DFT results

Calculations on KBa2Ag6 in P6/mmm with r2SCAN yield a total spin moment per formula unit of 0.00 μB.